Calculated properties

Bi2Se2Te, nanosheet, 2L, θ = 180°, Se atop Se
functional: HSE06@PBE
calculated energy band gap: 1.5 eV

tetragonal cesium azide [I4/mcm, tetragonal]
functional: DFT-HSE06
calculated energy band gap: 5.5 eV

KO2Y [R-3m, rhombohedral]
functional: WC
calculated energy band gap: 4.0 eV

NaCl-type thallous bromide
functional: PBE0
calculated energy band gap: 3.2 eV
expt.: TlBr (CsCl type, Pm-3m): band gap 2.68 eV (indirect)